hafnium(10-11) (P6<sub>3</sub>/mmc)/barium titanate (010) (Amm2) interface by r2SCAN+rVV10 with HSE06 band edges (remark: this method failed a lab check: a barrier's change between two metals on one substrate) → n-type Schottky barrier 0.101 eV, p-type Schottky barrier 3.41 eV
Co(0001) on WO3(001) (monoclinic tungsten trioxide structure) by r2SCAN+rVV10 with HSE06 band edges → n-type Schottky barrier 0.183 eV
copper(110) (Fm-3m)/BBO(11-20) (R3c) interface by r2SCAN+rVV10 with HSE06 band edges (remark: this method failed a lab check: a barrier's change between two metals on one substrate) → n-type Schottky barrier 2.33 eV, p-type Schottky barrier 4.39 eV
P-3m1 TiTe2(0001) on F-43m ScAuSn(110) by r2SCAN+rVV10 with HSE06 band edges (remark: this method failed a lab check: a barrier's change between two metals on one substrate) → n-type Schottky barrier 0.122 eV, p-type Schottky barrier 0.0338 eV
sodium(110) (Im-3m)/thorium tetrachloride (101) (I4<sub>1</sub>/amd) interface by r2SCAN+rVV10 with HSE06 band edges (remark: this method failed a lab check: a barrier's change between two metals on one substrate) → n-type Schottky barrier 0.423 eV, p-type Schottky barrier 4.66 eV
W(110) on MgO(110) (rock salt structure) by r2SCAN+rVV10 with HSE06 band edges → n-type Schottky barrier 2.45 eV
tungsten mononitride/germanium(110) metal-semiconductor junction by r2SCAN with HSE06 band edges (remark: this method failed its lab check) → n-type Schottky barrier 0.12 eV, p-type Schottky barrier 0.53 eV
silver subfluoride (01-11) (P-3m1)/ScPdSb(110) (F-43m) interface by r2SCAN+rVV10 with HSE06 band edges (remark: this method failed a lab check: a barrier's change between two metals on one substrate) → n-type Schottky barrier 0.46 eV, p-type Schottky barrier -0.06 eV
Pb(001) on LiF(110) (rock salt structure) by r2SCAN+rVV10 with HSE06 band edges → n-type Schottky barrier 6.07 eV
V<sub>3</sub>Sn(111) (Pm-3n)/lithium telluride (111) (Fm-3m) interface by r2SCAN+rVV10 with HSE06 band edges (remark: this method failed a lab check: a barrier's change between two metals on one substrate) → n-type Schottky barrier 0.89 eV, p-type Schottky barrier 2.03 eV
ruthenium dioxide/SiGe(100) metal-semiconductor junction by r2SCAN with HSE06 band edges (remark: this method failed a lab check: a barrier's change between two nitrides or other such compounds on Si or Ge) → n-type Schottky barrier 0.735 eV, p-type Schottky barrier 0.300 eV
gallium nitride with an a-Al<sub>0.5</sub>Ba<sub>0.5</sub>O<sub>0.76</sub>N<sub>0.33</sub> overlayer by r2SCAN with hybrid band edges (remark: a learned potential made the glass; this method failed a lab check: barrier for electrons) → ΔE<sub>c</sub> (Al<sub>0.5</sub>Ba<sub>0.5</sub>O<sub>0.76</sub>N<sub>0.33</sub> relative to GaN) 1.02 eV